First-principles data

crystal & symmetry & theory & result \\
\hline
CoNi$_2$Ag$_3$Al$_6$ & No. 6 & MACE-MPA-0 (machine-learned potential) & unit cell volume (12 atoms) 169.7 Å³ \\
NaHS (sodium hydrosulfide) & No. 11 & TPSS & volume of the conventional unit cell (6 atoms) 104.6 Å³; volume per atom 17.44 Å³ \\
Fe$_3$Ni$_2$ & No. 12 & EAM (force field) & unit cell volume 116.0 Å³; number of formula units Z 2; volume per atom 11.60 Å³ \\
Co$_2$MnFe$_2$TiO$_8$ & No. 12 & r2SCAN+U & conventional cell volume 308.6 Å³; number of formula units Z 2; volume per atom 11.02 Å³ \\
VGeSi & No. 22 & PET-OMat-S (machine-learned potential) & conventional cell volume (Z = 8) 331.5 Å³ \\
fcc copper & - & revPBE+D3 & unit cell volume 43.96 Å³; number of atoms in the cell 4 \\
Y$_3$InN$_4$ & No. 166 & PBE & unit cell volume (hexagonal axes) 343.2 Å³; number of atoms in the cell 24 \\
GeSeS & I212121 & r2SCAN+rVV10 & cell volume 302.3 Å³; number of atoms in the cell 12 \\
strontiofluorite (strontium fluoride) & - & PBE & unit cell volume (12 atoms) 200.9 Å³ \\
GaAl$_2$NAs$_2$ & No. 44 & PET-OMAD-S (machine-learned potential) & conventional cell volume (12 atoms) 217.2 Å³; volume per atom 18.10 Å³ \\
Rb$_{2}$LiN & P-4m2 & LDA & volume of the unit cell (Z = 1) 102.3 Å³ \\
Cr$_2$Te$_3$ (chromium(III) telluride) & No. 148 & PBEsol & unit cell volume (hexagonal axes) 710.8 Å³; number of formula units Z 6 \\
La$_2$TiAu$_4$O$_2$ & No. 62 & r2SCAN+rVV10 & unit-cell volume 698.4 Å³; number of atoms in the cell 36 \\
CsRbH$_2$Br$_4$ & No. 97 & PET-OMat-S (machine-learned potential) & unit cell volume 558.8 Å³; number of formula units Z 2 \\
RbBrF$_2$ & No. 194 & PBEsol & unit cell volume (8 atoms) 215.0 Å³ \\
NbVGa & No. 74 & r2SCAN & cell volume (12 atoms) 183.8 Å³ \\
Pb$_3$O$_2$Br$_2$ & No. 12 & r2SCAN+rVV10 & unit cell volume 352.1 Å³; number of atoms in the cell 14 \\
ScGaO$_3$ & No. 194 & r2SCAN & unit cell volume 109.9 Å³; number of formula units Z 2 \\
Au$_2$ZrAl & No. 123 & SevenNet-l3i5 (machine-learned potential) & cell volume V (Z = 1) 72.27 Å³; volume per atom 18.07 Å³ \\
InAlPSb & No. 160 & SevenNet-l3i5+D3(BJ) (machine-learned potential) & volume of the conventional unit cell (hexagonal axes) 329.9 Å³; number of atoms in the cell 12 \\
K$_2$NaInAs$_2$ & No. 72 & r2SCAN+rVV10 & conventional cell volume (Z = 4) 688.8 Å³ \\
CaLaIO6 & P-31c & PBE & unit cell volume 272.7 Å³; number of formula units Z 2 \\
Na$_2$TlSbSe$_4$ & No. 121 & HSE06 & volume of the conventional unit cell 501.2 Å³; number of atoms in the cell 16; volume per atom 31.32 Å³ \\
ZrNb$_4$ & No. 12 & r2SCAN & cell volume 189.1 Å³; number of formula units Z 2 \\